Q: What does r2SCAN meta-GGA give for MgZrPtCu [F-43m]?
A: The rigidity modulus is 44.8 GPa, the E-modulus is 121 GPa, the Poisson ratio is 0.35, the ρ<sub>calc</sub> is 9.30 g/cm3, the K is 136 GPa and the elastic anisotropy (universal index) is 0.58.

Q: What does r2SCAN meta-GGA give for AlPO4 [Cmcm]?
A: The average Bader charge of Al is 2.61 e, the average Bader charge of P is 3.91 e and the average Bader charge of O is -1.63 e.

Task: estimate the r2SCAN meta-GGA result for Sr<sub>3</sub>In<sub>2</sub>Sn [Cmmm].
Answer: hyperbolic window width 0.00 eV and mean imaginary part of the interband dielectric function from 800 to 2500 nm 40

Task: estimate the r2SCAN meta-GGA result for Y<sub>3</sub>Ni<sub>6</sub>Sn<sub>5</sub> [Immm].
Answer: mean Bader basin volume V<sub>Bader</sub> of Y 15.7 Å^3, mean Bader basin volume V<sub>Bader</sub> of Ni 15.1 Å^3 and mean Bader basin volume V<sub>Bader</sub> of Sn 23.4 Å^3

Task: estimate the r2SCAN meta-GGA result for the (01-18) surface of MnNi4Ga2Al [R-3m].
Answer: γ<sub>surf</sub> 1.6 J/m²

Task: estimate the DFT (PBEsol) result for Fe<sub>7</sub>Pt [Cmmm] (-1% isotropic strain within the (010) plane).
Answer: calculated band gap 0.0 eV

Task: estimate the r2SCAN meta-GGA result for Ca3MgIn3 [C2/m].
Answer: Mg–In nearest-neighbor distance 2.83 Å, nearest-neighbour In–In distance 2.88 Å and Ca–In nearest-neighbor distance 3.31 Å

Q: What does r2SCAN+U give for Rb<sub>2</sub>NaNpF<sub>6</sub> [C2/m]?
A: The μ_Np is 3.43 μ_B.

Q: What does r2SCAN+rVV10 give for TiAl(101) on WO3(001) (monoclinic tungsten trioxide structure) (remark: this method failed its lab check)?
A: The separation work is 2.37 J/m², the W<sub>ad</sub> (capped at 2γ_metal) is 2.37 J/m² and the Young's contact angle is 81 °.

Task: estimate the r2SCAN meta-GGA result for a (001)-oriented Pd<sub>2</sub>PbBi surface [Cm] (top layer Bi, then Pd).
Answer: work function Φ 4.2 eV

Task: estimate the r2SCAN meta-GGA result for Zn<sub>2</sub>(TeO<sub>3</sub>)F<sub>2</sub> [Pnma].
Answer: vibrational free energy at 50 K 55 meV/atom, vibrational free energy at 100 K 53 meV/atom, vibrational free energy at 200 K 41 meV/atom, vibrational free energy at 298 K 20 meV/atom, vibrational free energy at 600 K -81 meV/atom and vibrational free energy at 1000 K -271 meV/atom

Q: What does r2SCAN meta-GGA give for KCaCuF<sub>6</sub> [Imma]?
A: The net magnetization is 0.0 μB/atom.

Task: estimate the rVV10 result for TaN<sub>2</sub>F<sub>4</sub> [P-1] (cell parameters taken from VN<sub>2</sub>F<sub>4</sub>).
Answer: lowest zone-centre optic mode frequency (negative when imaginary) 38.80 cm-1

Task: estimate the r2SCAN meta-GGA result for WMoPt<sub>3</sub> [C2/m].
Answer: bare plasma frequency ω<sub>pl</sub> 3.70 eV, Fermi velocity v<sub>F</sub> (rms) 3.47 ×10⁵ m/s, bulk resistivity × electron mean free path 13.6 ×10⁻¹⁶ Ω m², minimum plasma frequency 2.94 eV, max. plasma freq. 4.14 eV and ρλ along the most favorable axis 10.7 ×10⁻¹⁶ Ω m²

Task: estimate the r2SCAN meta-GGA result for Zr3Tc [Immm].
Answer: volume-normalized absorption cross section of a small nanosphere in water (400–700 nm) 10 μm²/μm³ and volume-normalized absorption cross section of a small nanosphere in water (700–1350 nm) 4.9 μm²/μm³

Q: What does r2SCAN meta-GGA give for Ca2TaNO3 [Cmcm] (on the lattice of Sr2TaNO3)?
A: The lowest zone-centre optic mode frequency (negative when imaginary) is -163.6 cm-1.

Task: estimate the r2SCAN+rVV10 with HSE06 band edges result for an Al<sub>Ge</sub> center in ordered HgGe<sub>0.5</sub>Si<sub>0.5</sub>As<sub>2</sub> [I-4] (in the growth limit that most favours this defect).
Answer: E<sub>f</sub>(q = 0, E<sub>F</sub> = E<sub>VBM</sub>) 0.37 eV and E<sub>f</sub>(q = -1, E<sub>F</sub> = E<sub>VBM</sub>) 0.41 eV

Task: estimate the r2SCAN+U shifted to the HSE06 gap result for RbKMnF<sub>4</sub> [I4mm].
Answer: energy at which direct absorption first reaches 1 per micrometre 6.60 eV, calculated onset energy in excess of the band gap E<sub>g</sub> 1.70 eV, energy at which direct absorption first reaches 10 per micrometre 7.62 eV, direct absorption coefficient at 589 nm 0.00 per μm and ideal solar conversion efficiency of a 0.5 micron thick PV cell without phonon-assisted absorption 0.0 %

Task: estimate the r2SCAN meta-GGA result for PuS<sub>2</sub>O<sub>9</sub> [P-1].
Answer: calculated band gap 1.8 eV

Task: estimate the r2SCAN meta-GGA result for ZrMnP [P2<sub>1</sub>/m].
Answer: Zr 4d orbital occupancy per atom 3.3, centre of gravity of the occupied Zr 4d states with respect to the Fermi energy -2.82 eV, Mn 3d orbital occupancy per atom 5.8, centre of gravity of the occupied Mn 3d states with respect to the Fermi energy -2.38 eV, P 3p orbital occupancy per atom 3.8 and centre of gravity of the occupied P 3p states with respect to the Fermi energy -4.79 eV

Task: estimate the PBEsol+DMFT at 600 K with a fixed double counting, paramagnetic result for NbV3S8 [Cm] (double counting: fixed, bands: pbesol, kelvin: 600).
Answer: DMFT gap in the paramagnetic phase 0.0 eV, m*/m<sub>band</sub> (DMFT) 1.90, linear specific-heat coefficient γ (DMFT, per f.u.) 73.7 mJ/(mol K²), largest dynamically screened local magnetic moment along a single axis in the paramagnetic phase (DMFT) 0.90 μ_B and largest equal-time local moment ⟨m_z²⟩^(1/2) from dynamical mean-field theory (DMFT) 1.95 μ_B

Task: estimate the r2SCAN+rVV10 result for Tm<sub>2</sub>Te<sub>5</sub>O<sub>13</sub> [P-1].
Answer: mean Bader basin volume V<sub>Bader</sub> of Tm 12.0 Å^3, mean Bader basin volume V<sub>Bader</sub> of Te 17.4 Å^3 and mean Bader basin volume V<sub>Bader</sub> of O 14.0 Å^3

Q: What does r2SCAN+rVV10 give for Pca21 ZrO2(110) on Im-3m Fe(110) (remark: an idealized interface; this method failed its lab check)?
A: The static (relaxed-ion) inverse interfacial capacitance is -0.2 m²/F and the extra SiO₂-equivalent thickness with electronic and lattice screening is -0.1 Å.

Q: What does r2SCAN+rVV10 give for IrO(AsO<sub>4</sub>) [P-1]?
A: The maximum atomic magnetic moment μ<sub>max</sub> is 0.54 μ_B, the saturation magnetisation μ_0M_s is 0.00 T and the E(lowest non-FM order) − E(FM) is -23 meV per magnetic atom.